Computed values

ZrRh3 on BAs(001); r²SCAN; interface energy: 0.40 J/m²
ThPtSn (space group F4̄3m); r²SCAN (remark: signs depend on the cell's orientation); piezoelectric strain coefficient (d14): 13.3 pC/N
CrCu₂ScN (space group P4/mmm); GGA-PBEsol (remark: doubtful: a reported test of magnetic order or of stability may not show what is said of it); net moment: 0.20 μB per atom
Hf₂Co₂Ir₂ZnAl (space group P4̄m2); r²SCAN; elastic constant (C11): 309 GPa; elastic constant (C12): 106 GPa; elastic constant (C13): 157 GPa; elastic constant (C33): 258 GPa; elastic constant (C44): 105 GPa; elastic constant (C66): 49.6 GPa
MgIn₂(BO₃)₂ (space group P1̄), evaluated at temperature T = 300 K; r²SCAN; cubic forces at classical thermal displacements percent of harmonic: 14; four phonon percent of heat carrying phonons scattering: 8; tunnelling percent of conductivity: 7
chalcopyrite AgGaS₂ (space group I4̄2d), Agᵢ defect; r²SCAN with HSE06 band edges; transition level above valence band (+1/0): 2.22 eV; transition level below conduction band (+1/0): 0.03 eV
Ba₃CaSn₃ (space group Cmcm); HSE; calculated band gap: 0.00 eV
Cs₂HfF₆ (space group P3̄m1), Al_{Hf} defect; r²SCAN with HSE06 band edges (remark: further charges may be stable); emission width at 300 K (electron capture at charge 0): 0.99 eV